r²SCAN+rVV10 predicts that Ag2CuCdBr6 (P1) has an energy above the convex hull of 59 meV atom⁻¹, an energy of cohesion of 2.62 eV per atom and a density of 5.61 g/cm^3.

PBEsol predicts that Be (P63/mmc) (+5.4% shear strain between [0001] and [11-20]) has a λe-ph of 0.181 and an electron mean free path (EMFP) at 300 K of 55.22 nm. In the lab, unstrained Be (P63/mmc) shows an electron–phonon coupling constant of 0.24 (recommended thermodynamic lambda).

r²SCAN with HSE06 band edges predicts that Ag vacancy in Ag2CuPSe4 (I-4) (site 2c at 0 0.5 0.25, in the growth that favours it most) has a formation energy with the Fermi level at midgap of -0.12 eV.

HSE06 predicts that holes trapped by the film itself in amorphous Al2SiO5 (remark: this method missed its lab check; a learned potential made the glass; HSE06 spreads holes too much in silica; only 3 of 6 sites gave a value) has a site-to-site standard deviation of the vertical transition level (+2 → +1) relative to the valence band maximum of 0.47 eV.

r2SCAN predicts that Al2CuMn2Ni (C2/m, #12) has a density of 5.86 g/cm^3, an E_hull (compound itself excluded from the hull) of 69 meV atom⁻¹, an energy of cohesion of 4.00 eV per atom and an electronic density of states at the Fermi level N(EF) of 0.52 per eV per atom.

PBEsol predicts that a CuFrO(100) slab (Cmcm, #63) (film thickness 15.2 Å) has a computed minimum direct band gap of 0.601 eV.

LDA (VWN) predicts that CN2TaW2 (Amm2, #38) has a computed band-gap energy of 0.00 eV.

r2SCAN predicts that Eu-151 Mossbauer data on AuEu3O6 (P-1, #2) has an average isomer shift relative to EuF3 of 1.3 mm/s.